Q: What does r2SCAN give for Ca3LaSbTe3 (space group P4/nmm)?
A: The mass per unit volume is 4.75 g/cc, the decomposition energy ΔEd (compound minus competing phases) is 12 meV per atom, the cohesive energy of the solid is 4.26 eV/atom and the N(EF) is 0.00 per eV per atom.

Task: estimate the r2SCAN result for cubic PtAlSb (space group F-43m).
Answer: mass per unit volume 9.52 g/cc, decomposition energy ΔEd (compound minus competing phases) 179 meV per atom, cohesive energy of the solid 4.54 eV/atom and N(EF) 0.25 per eV per atom

Task: estimate the r²SCAN+rVV10 result for rhombohedral CsGe4(SeH)3Se7 (space group R3).
Answer: mass per unit volume 3.62 g/cc, decomposition energy ΔEd (compound minus competing phases) 21 meV per atom and cohesive energy of the solid 3.18 eV/atom

Task: estimate the r2SCAN result for orthorhombic K2C2O5 (potassium pyrocarbonate) (space group Imm2).
Answer: mass per unit volume 2.21 g/cc, decomposition energy ΔEd (compound minus competing phases) 22 meV per atom and cohesive energy of the solid 5.17 eV/atom

Task: estimate the r2SCAN result for Li3PO4 (space group Pnma).
Answer: mass per unit volume 2.46 g/cc, decomposition energy ΔEd (compound minus competing phases) -148 meV per atom and cohesive energy of the solid 5.02 eV/atom
As measured, it has a density of 2.45 g/cm³ (orthorhombic (S1_2)).

Q: What does r2SCAN give for trigonal ScF3 (scandium fluoride) (space group P-3c1)?
A: The mass per unit volume is 4.34 g/cc, the decomposition energy ΔEd (compound minus competing phases) is 168 meV per atom and the cohesive energy of the solid is 5.75 eV/atom.
Experiment gives ScF3 (Pm-3m) a density of 2.5 g/cm³ and a cohesive energy of 5.86 eV per atom (heats of formation).

Q: What does r2SCAN give for Dy4Ir7Sn6 (space group I4mm)?
A: The mass per unit volume is 12.99 g/cc, the decomposition energy ΔEd (compound minus competing phases) is 192 meV per atom and the N(EF) is 0.46 per eV per atom.

Task: estimate the r²SCAN+rVV10 result for cubic Cs2PtHg (space group Fm-3m).
Answer: mass per unit volume 7.78 g/cc, decomposition energy ΔEd (compound minus competing phases) 179 meV per atom and cohesive energy of the solid 2.15 eV/atom

Task: estimate the r2SCAN result for tetragonal LiLaOTe (space group P4/nmm).
Answer: mass per unit volume 5.54 g/cc, decomposition energy ΔEd (compound minus competing phases) 0 meV per atom and cohesive energy of the solid 5.17 eV/atom

Q: What does r²SCAN+U give for tetragonal Ba2FeTcO6 (space group P4/mmm)?
A: The mass per unit volume is 6.69 g/cc and the N(EF) is 0.479 per eV per atom.

Q: What does r²SCAN+rVV10 give for tetragonal La2NiO4 (space group I4/mmm)?
A: The mass per unit volume is 7.16 g/cc, the decomposition energy ΔEd (compound minus competing phases) is -13 meV per atom and the cohesive energy of the solid is 6.57 eV/atom.
Experiment gives La2NiO4 (Fmmm) a density of 7.02 g/cm³ (powder, 298 K, from literature cell parameters, X-ray density).

Task: estimate the r2SCAN result for CoRuBe2 (space group Fm-3m).
Answer: mass per unit volume 7.50 g/cc, cohesive energy of the solid 4.83 eV/atom and N(EF) 0.69 per eV per atom